Zr3IrCuNiAl3 (P-6) was studied in HSE, where its conventional cell volume (9 atoms) equals 148.9 Å³ and its volume per atom equals 16.54 Å³.